With r2SCAN+U, we obtain for barium monoferrite (space group Cmc2₁, #36) a specific heat (300 K) of 0.448 J/(g K). Calculations on kesterite-type Ag₂ZnGeS₄ with r2SCAN meta-GGA yield a specific heat (300 K) of 0.381 J/(g K). Calculations on As4 Cd1 In2 Sn1 (space group I4̄2m, #121) with r2SCAN+rVV10 yield a specific heat (300 K) of 0.251 J/(g K). Calculations on HfZrO4 (space group P-1) with r2SCAN meta-GGA yield a specific heat (300 K) of 0.342 J/(g K).